Simulation summary

1. ditantalum silicide (Ta2Si) in I4/mcm: HSE03 unit-cell volume (Z = 4) 192.2 Å³
2. AgAu8Mn2 in C2/m: DFT-r2SCAN unit cell volume 376.9 Å³, number of formula units Z 2, volume per atom 17.13 Å³
3. Co3FeLa4Si4 in I-42m: DFT-PBEsol unit cell volume (Z = 2) 457.3 Å³
4. KOsO3N in Cc: DFT-r2SCAN unit cell volume (Z = 4) 416.4 Å³, volume per atom 17.35 Å³
5. WInO4 in C2/m: DFT-PBEsol unit cell volume (Z = 4) 286.2 Å³, volume per atom 11.93 Å³
6. AsGa6N3P2 in P31m: PET-OMat-S (machine-learned potential) cell volume (12 atoms) 198.3 Å³, volume per atom 16.53 Å³
7. Zr2N2S in P-3m1: r²SCAN+rVV10 unit-cell volume 72.56 Å³, number of atoms in the cell 5
8. rhombohedral aluminium carbide: DFT-HSE06 cell volume V (hexagonal axes) 239.8 Å³, number of formula units Z 3
9. CoGe2 in I4/mcm: DFT (LDA) cell volume V 158.7 Å³, number of atoms in the cell 12
10. LaNiO6RuSr in Pc: r²SCAN+U cell volume V 243.6 Å³, number of atoms in the cell 20
11. calcium thioaluminate (CaAl2S4) in Fd-3m: PET-OMat-S (machine-learned potential) unit cell volume (Z = 8) 1193 Å³
12. Li4Ba4BeB29 in P4mm: DFT-r2SCAN cell volume V (38 atoms) 397.5 Å³